First-principles data

K3SrTe [No. 129] was studied in time-dependent r2SCAN, where its main EELS peak energy (TDDFT) equals 8.7 eV.

MoRuB4 [Pmma] was studied in time-dependent r2SCAN, where its main EELS peak energy (TDDFT) equals 26.0 eV.